Simulation summary

With r2SCAN+D3(BJ)-ATM, we obtain for NbSbP2O10 [P4mm, No. 99] ((001)-plane biaxial strain: +1.6%) a static dielectric constant κ of 12.3.